Computed values

rhombohedral Br4 Cd1 Mn1 (R-3m) / r²SCAN+U+rVV10 / E_VBM − E_VBM(opposite spin): 0.53 eV / conduction band edge splitting ΔE_c between spin channels: 0.15 eV
rhombohedral Cl6 K3 Pu1 (R-3) / r²SCAN+U / E_VBM − E_VBM(opposite spin): 2.03 eV / conduction band edge splitting ΔE_c between spin channels: 1.69 eV